When a (100) slab of κ-Co3AlC (space group Pm-3m) (CoAl-terminated, with Co2C beneath) is calculated with r2SCAN, the work function is 4.67 eV.